| Compound | Symmetry | Case | Method | Result |
|---|---|---|---|---|
| Zr4C2Bi | R-3m | - | DFT (r2SCAN) | μ<sub>0M</sub> 0.043 T; DOS spin polarization at E<sub>F</sub> 47 % |
| Ni<sub>3</sub>Ge<sub>0.5</sub>Fe<sub>0.5</sub> | Pm-3m | random substitutional alloy | DFT (r2SCAN) | mixing energy 19.1 meV/atom; regular solution parameter Ω 0.305 eV per shared site; net spin magnetic moment per atom 0.77 μ_B/atom; ρ<sub>calc</sub> 9.10 g/cm3; V/V<sub>Vegard</sub> − 1 0.3 % |
| TbH2Br | R-3m | - | r2SCAN+rVV10 | m<sub>n</sub>* parallel to the (001) plane 0.72 m_e; electron effective mass along the c axis 1.0 m_e |
| Ba3Mg3Zn8 | Immm | - | DFT (r2SCAN) | PDOS(E<sub>F</sub>) of barium 5d orbitals per eV per atom of Ba 0.91; PDOS(E<sub>F</sub>) of zinc 3d orbitals per eV per atom of Zn 0.005 |